Computed values

Cs1 K1 P2 Pt1 [Cmcm]
functional: r2SCAN+rVV10 shifted to the HSE06 gap
calculated optical absorption onset relative to E<sub>g</sub>: 0.57 eV
direct absorption edge (α = 10 μm⁻¹): 2.25 eV
direct absorption coefficient at 589 nm: 2.6 per μm
theoretical maximum power conversion efficiency of a 0.5 μm thick solar cell from direct absorption: 19.8 %

I6 Ta1 V1 [P-31m]
functional: r2SCAN+U+rVV10 shifted to the HSE06 gap
calculated optical absorption onset relative to E<sub>g</sub>: 0.04 eV
direct absorption edge (α = 10 μm⁻¹): 2.61 eV
direct absorption coefficient at 589 nm: 0.86 per μm
theoretical maximum power conversion efficiency of a 0.5 μm thick solar cell from direct absorption: 18.1 %

Ba1 F6 Ru1 [R-3m]
functional: r2SCAN shifted to the HSE06 gap
calculated optical absorption onset relative to E<sub>g</sub>: 0.08 eV
direct absorption edge (α = 10 μm⁻¹): 6.00 eV
direct absorption coefficient at 589 nm: 0.00 per μm
theoretical maximum power conversion efficiency of a 0.5 μm thick solar cell from direct absorption: 2.6 %

Ce1 K3 Te6 U2 [C2/m]
functional: r2SCAN+rVV10 shifted to the HSE06 gap
calculated optical absorption onset relative to E<sub>g</sub>: 0.03 eV
direct absorption edge (α = 10 μm⁻¹): 1.54 eV
direct absorption coefficient at 589 nm: 8.6 per μm
theoretical maximum power conversion efficiency of a 0.5 μm thick solar cell from direct absorption: 32.4 %

As2 Ca6 Cl3 P1 [C2/m]
functional: r2SCAN+rVV10 shifted to the HSE06 gap
calculated optical absorption onset relative to E<sub>g</sub>: 0.17 eV
direct absorption edge (α = 10 μm⁻¹): 2.62 eV
direct absorption coefficient at 589 nm: 0.00 per μm
theoretical maximum power conversion efficiency of a 0.5 μm thick solar cell from direct absorption: 15.4 %

As1 In1 K1 [C2/m]
functional: r2SCAN+rVV10 shifted to the HSE06 gap
calculated optical absorption onset relative to E<sub>g</sub>: 0.31 eV
direct absorption edge (α = 10 μm⁻¹): 1.97 eV
direct absorption coefficient at 589 nm: 13 per μm
theoretical maximum power conversion efficiency of a 0.5 μm thick solar cell from direct absorption: 21.7 %

S5 Sr2 Ti1 Zn1 [Cmc2<sub>1</sub>]
functional: r2SCAN shifted to the HSE06 gap
calculated optical absorption onset relative to E<sub>g</sub>: 0.14 eV
direct absorption edge (α = 10 μm⁻¹): 2.16 eV
direct absorption coefficient at 589 nm: 6.5 per μm
theoretical maximum power conversion efficiency of a 0.5 μm thick solar cell from direct absorption: 29.2 %

germanium phosphide (GeP) [Cmc2<sub>1</sub>]
functional: r2SCAN+rVV10 shifted to the HSE06 gap
calculated optical absorption onset relative to E<sub>g</sub>: 0.66 eV
direct absorption edge (α = 10 μm⁻¹): 2.66 eV
direct absorption coefficient at 589 nm: 1.2 per μm
theoretical maximum power conversion efficiency of a 0.5 μm thick solar cell from direct absorption: 14.3 %

Mo1 O12 Rb2 U3 [C2/m]
functional: r2SCAN+U shifted to the HSE06 gap
calculated optical absorption onset relative to E<sub>g</sub>: 0.46 eV
direct absorption edge (α = 10 μm⁻¹): 3.37 eV
direct absorption coefficient at 589 nm: 3.5 per μm
theoretical maximum power conversion efficiency of a 0.5 μm thick solar cell from direct absorption: 20.0 %

Co1 F6 Li1 Tl1 [P4<sub>2</sub>nm]
functional: r2SCAN+U shifted to the HSE06 gap
calculated optical absorption onset relative to E<sub>g</sub>: 0.55 eV
direct absorption edge (α = 10 μm⁻¹): 4.70 eV
direct absorption coefficient at 589 nm: 0.00 per μm
theoretical maximum power conversion efficiency of a 0.5 μm thick solar cell from direct absorption: 4.4 %

Ge1 I2 Nd1 Sm1 [P3m1]
functional: r2SCAN+rVV10 shifted to the HSE06 gap
remark: 4f levels left out
calculated optical absorption onset relative to E<sub>g</sub>: 0.32 eV
direct absorption edge (α = 10 μm⁻¹): 0.77 eV
direct absorption coefficient at 589 nm: 32 per μm
theoretical maximum power conversion efficiency of a 0.5 μm thick solar cell from direct absorption: 8.6 %

HgSnSe [R3m]
functional: r2SCAN+rVV10 shifted to the HSE06 gap
calculated optical absorption onset relative to E<sub>g</sub>: 0.27 eV
direct absorption edge (α = 10 μm⁻¹): 2.17 eV
direct absorption coefficient at 589 nm: 4.0 per μm
theoretical maximum power conversion efficiency of a 0.5 μm thick solar cell from direct absorption: 21.1 %

S2 Se1 Tl6 [P31m]
functional: r2SCAN+rVV10 shifted to the HSE06 gap
calculated optical absorption onset relative to E<sub>g</sub>: 0.15 eV
direct absorption edge (α = 10 μm⁻¹): 1.70 eV
direct absorption coefficient at 589 nm: 25 per μm
theoretical maximum power conversion efficiency of a 0.5 μm thick solar cell from direct absorption: 27.1 %

As2 Au1 La2 O1 [C2/m]
functional: r2SCAN shifted to the HSE06 gap
calculated optical absorption onset relative to E<sub>g</sub>: 0.63 eV
direct absorption edge (α = 10 μm⁻¹): 1.60 eV
direct absorption coefficient at 589 nm: 21 per μm
theoretical maximum power conversion efficiency of a 0.5 μm thick solar cell from direct absorption: 2.4 %

O7 Pr3 Ru1 [Amm2]
functional: r2SCAN shifted to the HSE06 gap
remark: 4f levels left out
calculated optical absorption onset relative to E<sub>g</sub>: 0.18 eV
direct absorption edge (α = 10 μm⁻¹): 3.07 eV
direct absorption coefficient at 589 nm: 0.00 per μm
theoretical maximum power conversion efficiency of a 0.5 μm thick solar cell from direct absorption: 8.6 %

K2 Rb1 Ta1 Te4 [I-42m]
functional: r2SCAN+rVV10 shifted to the HSE06 gap
calculated optical absorption onset relative to E<sub>g</sub>: 0.05 eV
direct absorption edge (α = 10 μm⁻¹): 2.35 eV
direct absorption coefficient at 589 nm: 5.9 per μm
theoretical maximum power conversion efficiency of a 0.5 μm thick solar cell from direct absorption: 24.3 %

Gd1 Rb1 Se4 [P4/nbm]
functional: r2SCAN+rVV10 shifted to the HSE06 gap
calculated optical absorption onset relative to E<sub>g</sub>: 0.93 eV
direct absorption edge (α = 10 μm⁻¹): 2.65 eV
direct absorption coefficient at 589 nm: 0.00 per μm
theoretical maximum power conversion efficiency of a 0.5 μm thick solar cell from direct absorption: 9.1 %

C<sub>15</sub>H<sub>11</sub>BF<sub>2</sub>N<sub>2</sub> [C2/c]
functional: r2SCAN+rVV10 shifted to the HSE06 gap
calculated optical absorption onset relative to E<sub>g</sub>: 0.00 eV
direct absorption edge (α = 10 μm⁻¹): 2.35 eV
direct absorption coefficient at 589 nm: 0.00 per μm
theoretical maximum power conversion efficiency of a 0.5 μm thick solar cell from direct absorption: 13.1 %

Ac3 Al2 Cu1 O9 [P-3m1]
functional: r2SCAN shifted to the HSE06 gap
calculated optical absorption onset relative to E<sub>g</sub>: 0.33 eV
direct absorption edge (α = 10 μm⁻¹): 2.65 eV
direct absorption coefficient at 589 nm: 0.00 per μm
theoretical maximum power conversion efficiency of a 0.5 μm thick solar cell from direct absorption: 12.3 %

As2 C4 F16 N2 S6 [P-1]
functional: r2SCAN+rVV10 shifted to the HSE06 gap
calculated optical absorption onset relative to E<sub>g</sub>: 0.00 eV
direct absorption edge (α = 10 μm⁻¹): 1.25 eV
direct absorption coefficient at 589 nm: 0.00 per μm
theoretical maximum power conversion efficiency of a 0.5 μm thick solar cell from direct absorption: 15.7 %

Ac2 As1 Cl1 H2 [P-3m1]
functional: r2SCAN shifted to the HSE06 gap
calculated optical absorption onset relative to E<sub>g</sub>: 0.23 eV
direct absorption edge (α = 10 μm⁻¹): 2.99 eV
direct absorption coefficient at 589 nm: 0.076 per μm
theoretical maximum power conversion efficiency of a 0.5 μm thick solar cell from direct absorption: 15.0 %

lithium borocarbide (LiBC) [P6<sub>3</sub>/mmc]
functional: r2SCAN shifted to the HSE06 gap
calculated optical absorption onset relative to E<sub>g</sub>: 0.33 eV
direct absorption edge (α = 10 μm⁻¹): 1.96 eV
direct absorption coefficient at 589 nm: 46 per μm
theoretical maximum power conversion efficiency of a 0.5 μm thick solar cell from direct absorption: 19.1 %

I2 N2 Pb1 [C2/m]
functional: r2SCAN shifted to the HSE06 gap + SOC
calculated optical absorption onset relative to E<sub>g</sub>: 0.19 eV
direct absorption edge (α = 10 μm⁻¹): 2.70 eV
direct absorption coefficient at 589 nm: 0.00 per μm
theoretical maximum power conversion efficiency of a 0.5 μm thick solar cell from direct absorption: 9.0 %

Hg1 Mg1 S2 [I-42d]
functional: r2SCAN shifted to the HSE06 gap
calculated optical absorption onset relative to E<sub>g</sub>: 0.06 eV
direct absorption edge (α = 10 μm⁻¹): 3.25 eV
direct absorption coefficient at 589 nm: 0.00 per μm
theoretical maximum power conversion efficiency of a 0.5 μm thick solar cell from direct absorption: 15.9 %